Simulation summary

1. Lu(SeO3)F in P-1, no spin: r²SCAN K_0 41 GPa
2. K₃NaU₂Se₆ (potassium sodium uranium selenide) in C2/m, monoclinic: r²SCAN+rVV10 per-atom electron population of the occupied K(3p) states 6.0, normalized first moment of the occupied K 3p projected density of states about E_F -14.32 eV, per-atom electron population of the occupied U(6d) states 2.4, per-atom electron population of the occupied U(5f) states 2.9, normalized first moment of the occupied U 5f projected density of states about E_F -1.03 eV, per-atom electron population of the occupied Se(4p) states 4.7